Task: estimate the r²SCAN result for rhombohedral K2Zn3AcF12 (R-3m).
Answer: energy above hull 54 meV/atom, cohesive energy 4.10 eV/atom, states at Fermi level 0.43 per eV per atom, unenhanced Sommerfeld coefficient 18.4 mJ/(mol K²), density 4.52 g/cm³ and formation energy with spin-orbit coupling -2.981 eV/atom

Q: What does r²SCAN give for monoclinic Cd2Si2AsP3 (C2)?
A: The isochoric heat capacity (50 K) is 47.2 J/(mol K), the isochoric heat capacity (100 K) is 93.6 J/(mol K), the isochoric heat capacity (200 K) is 149.6 J/(mol K), the isochoric heat capacity (298 K) is 172.8 J/(mol K), the isochoric heat capacity (600 K) is 192.0 J/(mol K) and the isochoric heat capacity (1000 K) is 196.8 J/(mol K).

Task: estimate the PBEsol+DMFT result for tetragonal LiCo2SbSe4 (I-42m) (-1.5% biaxial strain in the (001) plane, other dimensions held).
Answer: electronic heat capacity coefficient γ 38.136 mJ/(mol K²)

Q: What does r²SCAN, harmonic, at constant volume give for orthorhombic ordered Sc0.5Al0.5N (Pna21)?
A: The harmonic heat capacity at 298 K by r2SCAN is 33.6 J/(mol K).